Compound; Symmetry; Method; Result
tetragonal RhPt6Zn; P4/mmm; DFT-r2SCAN; "energy above the convex hull 21 meV atom⁻¹; cohesive energy (E_coh) 5.31 eV/atom; total density of states (TDOS) at E_F 1.12 per eV per atom; Sommerfeld parameter γ from the bare DOS at E_F 21.12 mJ/(mol K²); calculated density 18.65 g/cc; SOC-corrected formation energy -0.174 eV/atom"
orthorhombic SrAu2In5; Immm; DFT-r2SCAN; "energy above the convex hull 43 meV atom⁻¹; cohesive energy (E_coh) 3.01 eV/atom; total density of states (TDOS) at E_F 0.34 per eV per atom; Sommerfeld parameter γ from the bare DOS at E_F 6.40 mJ/(mol K²); calculated density 8.83 g/cc; SOC-corrected formation energy -0.438 eV/atom"
orthorhombic Ca3Mg3Zn8; Immm; DFT-r2SCAN; "energy above the convex hull 14 meV atom⁻¹; cohesive energy (E_coh) 1.89 eV/atom; total density of states (TDOS) at E_F 0.41 per eV per atom; Sommerfeld parameter γ from the bare DOS at E_F 13.4 mJ/(mol K²); calculated density 4.23 g/cc"
La4SbSe2S; Imma; r2SCAN+rVV10; "energy above the convex hull 33 meV atom⁻¹; cohesive energy (E_coh) 5.63 eV/atom; total density of states (TDOS) at E_F 0.51 per eV per atom; Sommerfeld parameter γ from the bare DOS at E_F 9.68 mJ/(mol K²); calculated density 6.18 g/cc; SOC-corrected formation energy -2.107 eV/atom"
tetragonal Y2MnRh4As3; P-4m2; DFT-r2SCAN; "energy above the convex hull 59 meV atom⁻¹; cohesive energy (E_coh) 5.14 eV/atom; total density of states (TDOS) at E_F 0.47 per eV per atom; Sommerfeld parameter γ from the bare DOS at E_F 11.2 mJ/(mol K²); calculated density 8.31 g/cc"
tetragonal TiVRu2; P4/mmm; DFT-r2SCAN; "energy above the convex hull 27 meV atom⁻¹; cohesive energy (E_coh) 6.04 eV/atom; total density of states (TDOS) at E_F 0.79 per eV per atom; Sommerfeld parameter γ from the bare DOS at E_F 7.44 mJ/(mol K²); calculated density 8.99 g/cc"
tetragonal La2Ni4PdSb3; P-4m2; DFT-r2SCAN; "energy above the convex hull 45 meV atom⁻¹; cohesive energy (E_coh) 4.53 eV/atom; total density of states (TDOS) at E_F 0.63 per eV per atom; Sommerfeld parameter γ from the bare DOS at E_F 15.0 mJ/(mol K²); calculated density 8.42 g/cc; SOC-corrected formation energy -0.704 eV/atom"
tetragonal Mg5Rh4Au; P4/mmm; DFT-r2SCAN; "energy above the convex hull 15 meV atom⁻¹; cohesive energy (E_coh) 3.89 eV/atom; total density of states (TDOS) at E_F 0.38 per eV per atom; Sommerfeld parameter γ from the bare DOS at E_F 8.9 mJ/(mol K²); calculated density 7.96 g/cc; SOC-corrected formation energy -0.516 eV/atom"
monoclinic MnV2Te6; C2/m; r2SCAN+rVV10; "energy above the convex hull 53 meV atom⁻¹; cohesive energy (E_coh) 3.60 eV/atom; total density of states (TDOS) at E_F 0.46 per eV per atom; Sommerfeld parameter γ from the bare DOS at E_F 9.81 mJ/(mol K²); calculated density 6.51 g/cc; SOC-corrected formation energy -0.448 eV/atom"
orthorhombic BaAg2InGa; Imm2; DFT-r2SCAN; "energy above the convex hull 17 meV atom⁻¹; cohesive energy (E_coh) 2.96 eV/atom; total density of states (TDOS) at E_F 0.36 per eV per atom; Sommerfeld parameter γ from the bare DOS at E_F 4.25 mJ/(mol K²); calculated density 7.10 g/cc"
tetragonal La2RhCu3Ge4; P-4m2; DFT-r2SCAN; "energy above the convex hull 66 meV atom⁻¹; cohesive energy (E_coh) 4.68 eV/atom; total density of states (TDOS) at E_F 0.54 per eV per atom; Sommerfeld parameter γ from the bare DOS at E_F 12.8 mJ/(mol K²); calculated density 7.84 g/cc"
hexagonal Cr3Fe3SiAs2; P-62m; DFT-r2SCAN; "energy above the convex hull 103 meV atom⁻¹; cohesive energy (E_coh) 4.05 eV/atom; total density of states (TDOS) at E_F 0.58 per eV per atom; Sommerfeld parameter γ from the bare DOS at E_F 12.33 mJ/(mol K²); calculated density 6.99 g/cc"
tetragonal V2Ni9Rh; P4/mmm; DFT-r2SCAN; "energy above the convex hull 76 meV atom⁻¹; cohesive energy (E_coh) 4.82 eV/atom; total density of states (TDOS) at E_F 0.65 per eV per atom; Sommerfeld parameter γ from the bare DOS at E_F 18.5 mJ/(mol K²); calculated density 9.18 g/cc"
monoclinic Ac4RhO7; C2/m; DFT-r2SCAN; "energy above the convex hull 29 meV atom⁻¹; cohesive energy (E_coh) 6.41 eV/atom; total density of states (TDOS) at E_F 0.14 per eV per atom; Sommerfeld parameter γ from the bare DOS at E_F 3.8 mJ/(mol K²); calculated density 9.15 g/cc; SOC-corrected formation energy -3.122 eV/atom"
Ca2NiAu3Ga4; P-4m2; DFT-r2SCAN; "energy above the convex hull 69 meV atom⁻¹; cohesive energy (E_coh) 3.60 eV/atom; total density of states (TDOS) at E_F 0.42 per eV per atom; Sommerfeld parameter γ from the bare DOS at E_F 9.9 mJ/(mol K²); calculated density 8.70 g/cc; SOC-corrected formation energy -0.577 eV/atom"
tetragonal La2Zn4Ga3Si; P-4m2; DFT-r2SCAN; "energy above the convex hull 32 meV atom⁻¹; cohesive energy (E_coh) 3.23 eV/atom; total density of states (TDOS) at E_F 0.30 per eV per atom; Sommerfeld parameter γ from the bare DOS at E_F 7.1 mJ/(mol K²); calculated density 6.68 g/cc"
Ti6FeS2; P-62m; DFT-r2SCAN; "energy above the convex hull 83 meV atom⁻¹; cohesive energy (E_coh) 5.08 eV/atom; total density of states (TDOS) at E_F 0.68 per eV per atom; Sommerfeld parameter γ from the bare DOS at E_F 14.40 mJ/(mol K²); calculated density 5.21 g/cc"
rhombohedral Rb3InNp3S8; R-3m; r2SCAN+rVV10; "energy above the convex hull 50 meV atom⁻¹; cohesive energy (E_coh) 4.64 eV/atom; total density of states (TDOS) at E_F 0.21 per eV per atom; Sommerfeld parameter γ from the bare DOS at E_F 7.3 mJ/(mol K²); calculated density 5.09 g/cc; SOC-corrected formation energy -1.651 eV/atom"
orthorhombic CrPdPt4; Pmmm; DFT-r2SCAN; "energy above the convex hull 46 meV atom⁻¹; cohesive energy (E_coh) 5.25 eV/atom; total density of states (TDOS) at E_F 1.28 per eV per atom; Sommerfeld parameter γ from the bare DOS at E_F 18.18 mJ/(mol K²); calculated density 17.43 g/cc; SOC-corrected formation energy -0.192 eV/atom"
rhombohedral La8RhIr3Au4; R-3m; DFT-r2SCAN; "energy above the convex hull 39 meV atom⁻¹; cohesive energy (E_coh) 5.34 eV/atom; total density of states (TDOS) at E_F 0.43 per eV per atom; Sommerfeld parameter γ from the bare DOS at E_F 16.2 mJ/(mol K²); calculated density 9.59 g/cc; SOC-corrected formation energy -0.821 eV/atom"
Au2ZnSn2; P21/m; DFT-r2SCAN; "energy above the convex hull 80 meV atom⁻¹; cohesive energy (E_coh) 3.04 eV/atom; total density of states (TDOS) at E_F 0.34 per eV per atom; Sommerfeld parameter γ from the bare DOS at E_F 4.05 mJ/(mol K²); calculated density 11 g/cc; SOC-corrected formation energy -0.074 eV/atom"
tetragonal MgZr2Mo; P4/mmm; DFT-r2SCAN; "energy above the convex hull 51 meV atom⁻¹; cohesive energy (E_coh) 4.69 eV/atom; total density of states (TDOS) at E_F 0.89 per eV per atom; Sommerfeld parameter γ from the bare DOS at E_F 8.36 mJ/(mol K²); calculated density 6.08 g/cc"
monoclinic YPdAl11; C2/m; DFT-r2SCAN; "energy above the convex hull 80 meV atom⁻¹; cohesive energy (E_coh) 3.91 eV/atom; total density of states (TDOS) at E_F 0.43 per eV per atom; Sommerfeld parameter γ from the bare DOS at E_F 13.1 mJ/(mol K²); calculated density 3.71 g/cc"
monoclinic Sr2PdSi2; C2/m; DFT-r2SCAN; "energy above the convex hull 66 meV atom⁻¹; cohesive energy (E_coh) 4.04 eV/atom; total density of states (TDOS) at E_F 0.54 per eV per atom; Sommerfeld parameter γ from the bare DOS at E_F 6.40 mJ/(mol K²); calculated density 4.47 g/cc"
orthorhombic Pd6Au5Bi; Immm; DFT-r2SCAN; "energy above the convex hull 0.0 meV atom⁻¹; cohesive energy (E_coh) 3.82 eV/atom; total density of states (TDOS) at E_F 0.30 per eV per atom; Sommerfeld parameter γ from the bare DOS at E_F 8.5 mJ/(mol K²); calculated density 15.11 g/cc; SOC-corrected formation energy -0.141 eV/atom"
VFe2Pt2; C2/m; DFT-r2SCAN; "energy above the convex hull 71 meV atom⁻¹; cohesive energy (E_coh) 5.45 eV/atom; total density of states (TDOS) at E_F 0.63 per eV per atom; Sommerfeld parameter γ from the bare DOS at E_F 7.35 mJ/(mol K²); calculated density 13.23 g/cc; SOC-corrected formation energy -0.368 eV/atom"
orthorhombic Y2ScAg; Imm2; DFT-r2SCAN; "energy above the convex hull 62 meV atom⁻¹; cohesive energy (E_coh) 3.89 eV/atom; total density of states (TDOS) at E_F 1.32 per eV per atom; Sommerfeld parameter γ from the bare DOS at E_F 12.44 mJ/(mol K²); calculated density 5.18 g/cc"
cubic Mn4Al13Si4; F-43m; DFT-r2SCAN; "energy above the convex hull 48 meV atom⁻¹; cohesive energy (E_coh) 3.87 eV/atom; total density of states (TDOS) at E_F 0.24 per eV per atom; Sommerfeld parameter γ from the bare DOS at E_F 11.6 mJ/(mol K²); calculated density 3.64 g/cc"
tetragonal Y4CoRh3; P4/mmm; DFT-r2SCAN; "energy above the convex hull 22 meV atom⁻¹; cohesive energy (E_coh) 5.37 eV/atom; total density of states (TDOS) at E_F 0.36 per eV per atom; Sommerfeld parameter γ from the bare DOS at E_F 6.72 mJ/(mol K²); calculated density 7.56 g/cc"
cubic Ti6ZnIn; Pm-3; DFT-r2SCAN; "energy above the convex hull 28 meV atom⁻¹; cohesive energy (E_coh) 4.14 eV/atom; total density of states (TDOS) at E_F 0.55 per eV per atom; Sommerfeld parameter γ from the bare DOS at E_F 10.48 mJ/(mol K²); calculated density 5.69 g/cc"
LaTiGe3; P63/mmc; DFT-r2SCAN; "energy above the convex hull 0.0 meV atom⁻¹; cohesive energy (E_coh) 4.83 eV/atom; total density of states (TDOS) at E_F 0.25 per eV per atom; Sommerfeld parameter γ from the bare DOS at E_F 2.95 mJ/(mol K²); calculated density 6.58 g/cc"
Na4Ce3MnS8; R-3m; DFT-r2SCAN; "energy above the convex hull 16 meV atom⁻¹; cohesive energy (E_coh) 4.54 eV/atom; total density of states (TDOS) at E_F 0.85 per eV per atom; Sommerfeld parameter γ from the bare DOS at E_F 31.8 mJ/(mol K²); calculated density 3.67 g/cc"